[r2SCAN] hexagonal Lu2Os3Be (No. 194): volume of the unit cell = 196.8 Å³, number of formula units Z = 2
[r2SCAN] hexagonal Tc3Fe (No. 194): volume of the unit cell (8 atoms) = 108.2 Å³
[AM05] monoclinic AlInGaBAs4 (No. 6): volume of the unit cell = 175.0 Å³, number of formula units Z = 1
[PBEsol] orthorhombic TaFeSi (No. 62): volume of the unit cell (Z = 4) = 156.5 Å³
[r2SCAN] trigonal Ga3Al5N7P (No. 156): volume of the unit cell = 188.0 Å³, number of atoms in the cell = 16
[PBEsol] monoclinic AuAsTe (No. 12): volume of the unit cell = 292.7 Å³, number of formula units Z = 4, volume per atom = 24.40 Å³
[r2SCAN+rVV10] Cu2TcI6 (R-3): volume of the unit cell (hexagonal axes) = 855.9 Å³, number of atoms in the cell = 27
[r2SCAN] hexagonal UAl3 (No. 194): volume of the unit cell (8 atoms) = 157.4 Å³, volume per atom = 19.67 Å³